DFT results

Ba$_2$SrAu$_3$O$_6$ (No. 12)
functional: r²SCAN+D3(BJ)-ATM
E$_{form}$: -1.5 eV atom⁻¹

Rb$_2$CdSnTe$_4$ (No. 121)
functional: DFT-LDA
remark: doubtful: it includes the strain energy of another functional's geometry
E$_{form}$: -0.6 eV atom⁻¹

La$_2$MgGeO$_6$ (No. 225)
functional: DFT (r2SCAN)
E$_{form}$: -3.1 eV atom⁻¹

Dy2Mo3Si4 (P21/c)
functional: DFT (r2SCAN)
E$_{form}$: -0.7 eV atom⁻¹

AcRhTcO$_6$ (No. 149)
functional: DFT (r2SCAN)
E$_{form}$: -2.0 eV atom⁻¹

MgCd$_2$ZnSe$_4$ (No. 82)
functional: r²SCAN+rVV10
E$_{form}$: -0.9 eV atom⁻¹

Nb$_3$Co$_5$B$_2$ (No. 127)
functional: DFT (r2SCAN)
E$_{form}$: -0.3 eV atom⁻¹

MnGaSn (No. 139)
functional: DFT (r2SCAN)
E$_{form}$: -0.1 eV atom⁻¹

CaPdGaGe (No. 160)
functional: r²SCAN+D3(BJ)-ATM
E$_{form}$: -0.6 eV atom⁻¹

Hg3GeTe2F6 (C2/m)
functional: r²SCAN+rVV10
E$_{form}$: -1.7 eV atom⁻¹

MoAl5 (P321)
functional: r²SCAN-L
remark: doubtful: it includes the strain energy of another functional's geometry
E$_{form}$: -0.3 eV atom⁻¹

Ag2ZnGeS4 (I-42m)
functional: r²SCAN-L
remark: doubtful: it includes the strain energy of another functional's geometry
E$_{form}$: -0.4 eV atom⁻¹
expt.: Ag2ZnGeS4 (phase not stated): formation enthalpy -449.2 kJ/mol (298 K)

SrAu2F12 (P-4m2)
functional: PBEsol+D3(BJ)
remark: doubtful: it includes the strain energy of another functional's geometry
E$_{form}$: -1.4 eV atom⁻¹

Ba$_{15}$V$_{32}$Sb$_2$O$_{83}$(SeO$_3$)$_{15}$ (No. 1)
functional: DFT (r2SCAN)
E$_{form}$: -2.3 eV atom⁻¹

Hf4Ga2GeC (P-3m1)
functional: rMS-RPBEl
remark: doubtful: it includes the strain energy of another functional's geometry
E$_{form}$: -0.5 eV atom⁻¹

HfPdCoSi$_2$ (No. 119)
functional: DFT (PBEsol)
E$_{form}$: -0.7 eV atom⁻¹